Simulation summary

- Ga2TeS4 (space group I4/m), electron self-trapping: r²SCAN+rVV10 polaron stabilization energy 0.43 eV, energy level below the conduction band minimum 1.26 eV, strain energy of the distorted lattice 0.83 eV, hopping barrier 0.34 eV